| Formula | Symmetry | System | Theory | Computed widest band gap in the vicinity of the Fermi level [eV] | Computed energy gap between occupied and unoccupied states [eV] | experiment |
|---|---|---|---|---|---|---|
| orthorhombic magnesium orthogermanate | Imma, no. 74 | - | DD-RSH-CAM | 7.046 | 7.046 | Mg2GeO4 (spinel, Fd-3m): optical gap = 5.1 eV (film, spectroscopic ellipsometry) |
| cubic scandium nitride | - | Ru at the Sc position (RuSc), 1 of 16 replaced | LDA (VWN) | 0.661 | 0.000 | undoped ScN (Fm-3m): band gap = 0.9 eV |
| orthorhombic BiSbSe3 | Pmn21, no. 31 | Ti at the Bi position (TiBi) (5-fold site), 1 of 8 replaced | HSE06+D3(BJ) | 1.119 | 0.000 | - |